Computed values

rhombohedral intermetallic Mg2Cu3Zn (space group R-3m, rhombohedral), spin-orbit: if heavy by phonons alone in r2SCAN, at 300 K -> ρ_ph(300 K) 4.90 micro-ohm cm, r2SCAN electron mean free path at 300 K, including any spin-orbit correction 19.1 nm
monoclinic Sr5Rh16O32 (strontium rhodium oxide) (space group Cm, monoclinic) by r2SCAN, for its lowest face -> surface energy 0.33 J m⁻², WF 4.81 eV